formula; symmetry; system; method; remark; result
YMnB; P4/nmm; -; r2SCAN; the magnetic order is undecided; "largest atom-resolved magnetic moment 2.11 μ_B; spontaneous magnetization 0.48 T; absolute spin polarisation at the Fermi level 11 %; energy advantage of parallel spin alignment over the best alternative arrangement 4 meV per magnetic atom"
Ni3Co6S8; R3m; -; r2SCAN+rVV10; -; net spin moment 0.02 Bohr magnetons per atom
Ca2Zn2Sn; Immm; -; r2SCAN; -; "optical absorption per unit volume of a small spherical particle in water between 400 and 700 nm 18 μm²/μm³; optical absorption per unit volume of a small spherical particle in water between 700 and 1350 nm 4.1 μm²/μm³"
PdNi2; C2/m; on the lattice of CoNi2; PBEsol+DMFT; -; "largest persistent d-electron local moment in the paramagnet 0.341 μ_B; largest equal-time local magnetic moment of any d shell 1.029 μ_B; quasi-particle mass in units of the bare band mass 2.044"
Zr4RhC2; Cmcm; -; r2SCAN; -; electronic DOS at the Fermi energy 0.39 per eV per atom
TiSe2 contact to 1L SnS; -; -; r2SCAN+rVV10; -; "work per unit area to rigidly separate the interface 0.341 J/m²; interface distance d 3.169 Å; contact work function 5.512 eV; change in vacuum level upon adsorption of the 2D material -0.614 eV"
LiZn2Al2AsS4; C2; -; r2SCAN; -; V/N 20.3 Å^3/atom
Mn(C4H4N2)2(SeCN)2; C2/m; -; r2SCAN+rVV10; -; net spin moment 0.00 Bohr magnetons per atom
LiV2F6; P42/mnm; -; r2SCAN+U; -; "C11 115 GPa; C12 82.9 GPa; C13 60.1 GPa; C33 164 GPa; C44 38.8 GPa; C66 74.7 GPa"
amorphous Al36Si36Mg28 oxide; -; -; r2SCAN; a learned potential made the glass; formation energy -2.995 eV per atom
thiogallate-type CdAl2S4; -; electron carriers; HSE06 with spin–orbit coupling; -; maximum power factor per unit relaxation time (PF/τ) for Seebeck magnitudes ≥ 100 μV/K at 900 K 11 ×10¹⁰ W/(m K² s)
K3LiCe3S8; R-3m; -; r2SCAN+rVV10; -; V/N 27.4 Å^3/atom
MgCdSc3Ag; I4/mmm; ε_biax = +2% in the (110) plane; r2SCAN+SOC; -; computed bandgap energy 0.00 eV
Ge4Se9; Pca2_1; H_i; r2SCAN+rVV10 with HSE06 band edges; -; "ZPL energy for electron capture by the 0 charge state 1.25 eV; reorganization energy for electron capture by the q = 0 defect 1.09 eV"
a-Si–Y–Sr–O (27.8 at.% Si, 3.9 at.% Y, 3.5 at.% Sr and 64.9 at.% O); -; -; a learned potential; -; "density ρ 2.729 g/cc; total atomic number density 66.566 atoms/nm³; average cation coordination number 4.495"
Ti2SnO6; C2/m; -; B3LYP, of the electrons alone, at long wavelengths; -; "linear birefringence 0.393; index of refraction (n) 2.163"